tetragonal K2PtBr4 (potassium tetrabromoplatinate(II)) (space group #123)
functional: DFT-PBEsol
volume of the conventional unit cell: 232.1 Å³
number of formula units Z: 1